Compound, Space group, Theory, Energy above the hull (EAH) [meV atom⁻¹], E_coh per atom [eV per atom], Calculated density [g cm⁻³]
LiScNiGe, F-43m, r2SCAN, 5, 4.18, 5.60